Computed values

1. Hf2ON2 (space group #1): HSE computed band gap 3.28 eV
2. Ti3V (space group #225): r²SCAN wavelength (dip in reflectance) 610 nm, reflectance (dip in reflectance) 39 %
3. melt-quenched amorphous germanium-arsenic-antimony-tellurium (24 at.% Ge, 14 at.% As, 6 at.% Sb and 56 at.% Te): r2SCAN with HSE06's shift (remark: a learned potential made the glass) refractive index at 1550 nm 4.223
4. LaBrClI (space group #2), 2 + 2 superlattice: GGA-PBEsol hole mass (harmonic mean over directions) 1.010 m_e, shear modulus (Hill average) 15.87 GPa, Young's modulus (Hill average) 40.45 GPa, Poisson's ratio (Hill average) 0.274, longitudinal speed of sound in a polycrystal 3.151 km/s, transverse speed of sound in a polycrystal 1.757 km/s
5. K3ZnF6 (space group #87), neutral interstitial Li, 30-atom cell, from the pure elements: SevenNet-l3i5 (machine-learned potential) formation energy -5.45 eV
6. Mn5S6 (space group C2/m): r²SCAN volume 17.8 Å³ per atom
7. K3Bi2NpS6 (space group C2/m): r2SCAN+rVV10 hole mass (at 4° from [101]) 19 m_e
8. Cs2Rb2PtO4 (space group C2/m): HSE computed band gap 1.46 eV
9. Fm-3m SrF2(111) on I222 Ag2BaSnS4(010): r2SCAN+rVV10 work of separation 0.32 J/m², shortest distance across 2.74 Å, interface dipole -0.55 eV
10. AgZnInTe3 (space group #8), Fe-on-Zn substitution: r2SCAN+rVV10 with HSE06 band edges transition level above valence band (0/-1) 0.89 eV, transition level below conduction band (0/-1) 0.13 eV
11. HfZrO4 (space group #7), La-on-Hf substitution paired with a W-on-Hf substitution, an ordered alloy: HSE (remark: some electrons of La_Hf–W_Hf(-4) may be the host's own; some electrons of La_Hf–W_Hf(-5) may be the host's own; La_Hf–W_Hf(-5) may not be converged) transition level above valence band (-4/-5) 5.30 eV, transition level below conduction band (-4/-5) 0.28 eV
12. La9Ru4In5 (space group #139), single scandium impurity atom: r²SCAN (remark: it replaces La) heat of solution at saturation 0.82 eV, change of volume -9.4 Å³ per solute atom
13. SrSnSb (space group Cmcm): r2SCAN+rVV10 field gradient Vzz (Sb) -22.1 ×10²¹ V/m², field gradient's asymmetry (Sb) 0.12, quadrupole coupling size (Sb) 291 MHz, highest NQR line (Sb) 87.0 MHz
14. F-43m GaAs(110) on top of P-4m2 InGaP2(100) [zincblende (110)]: r2SCAN+rVV10 work of separation 1.82 J/m², shortest distance across 2.35 Å, interface dipole -0.180 eV
15. F-43m GaAs(111)B on top of R-3m RbSmO2(10-14): r2SCAN+rVV10 work of separation 1.10 J/m², shortest distance across 1.82 Å, interface dipole 2.45 eV
16. Rb3AuTe2 (space group #167): r2SCAN+rVV10 energy above hull 0.0 meV/atom, cohesive energy 2.87 eV/atom, density 4.36 g/cm³, formation energy with spin-orbit coupling -0.971 eV/atom
17. LaPdGa6 (space group P4/mmm): r²SCAN phonon-limited resistivity at 300 K 24.0 μΩ cm
18. CaMgAgAuGa (space group #20): GGA-PBEsol volume 20.9 Å³ per atom
19. CsPu(PO4)2 (space group P-3): r2SCAN+U magnetisation 0.17 T
20. SnGeIn2O5 (space group #156): HSE onset of strong absorption (10 per μm) 1.621 eV, reflectance at 589 nm 25.02 %, refractive index at 589 nm 2.768, extinction coefficient at 589 nm 0.753, refractive index at 193 nm 1.964, extinction coefficient at 193 nm 1.600
21. I-42d CuInS2(110) on top of P-4m2 Ga2AsP(112) [zincblende (110)], fit 2: r2SCAN+rVV10 work of separation 1.54 J/m², shortest distance across 2.24 Å, interface dipole 0.04 eV
22. CuTaSe3 (space group #62): r2SCAN shifted to the HSE06 gap refractive index at 589 nm (along a) 3.12, refractive index at 589 nm (along b) 2.71, refractive index at 589 nm (along c) 3.82
23. half-Heusler LuNiBi: r²SCAN electron density of states mass 2.7 m_e, effective density of conduction states at 300 K 1.1e+20 per cm³, distance to the next conduction band 1.30 eV, hole mass 0.24 m_e, hole density of states mass 0.75 m_e, effective density of valence states at 300 K 1.6e+19 per cm³
24. MgNbNi2 (space group #225): HSE formation energy -0.08 eV per atom
25. CsKMn2Cl6 (space group C2/c): r2SCAN+U+rVV10 mean spins with what they induce (Mn) 5 μB
26. Ag2HgSiSe4 (space group I-42m), (001) surface, ending in half a plane of Ag over 2 Se, from the bulk band edges: r2SCAN+rVV10 surface ionization energy 5.08 eV
27. AuGa2Te4 (space group #111): r2SCAN+rVV10 permittivity at 633 nm (ε1) 8.7, permittivity at 633 nm (ε2) 3.8
28. Zr5Nb2 (space group #139): r²SCAN plasma frequency 5.13 eV, rms Fermi velocity 3.89 ×10⁵ m/s, resistivity times mean free path 7.75 ×10⁻¹⁶ Ω m², lowest plasma frequency 3.52 eV, highest plasma frequency 5.77 eV, resistivity times mean free path along best axis 6.06 ×10⁻¹⁶ Ω m²
29. CoPd4Ni8 (space group #12): EAM (force field) lowest optical phonon at the zone centre (negative if imaginary) 62.35 cm⁻¹
30. CePd2Zn3 (space group P6/mmm): r²SCAN permittivity at 633 nm (ε1) -8.6, permittivity at 633 nm (ε2) 12
31. Mg2FeCo3 (space group #166): r2SCAN with spin–orbit coupling orbital moments (spins along c, Co) 0.081 μB, orbital moments (spins along a, Co) 0.073 μB
32. antiperovskite Mn3AgN (space group Pm-3m), (110) surface, ending in half a plane of MnAgN over 2 Mn: r²SCAN surface energy 1.76 J/m²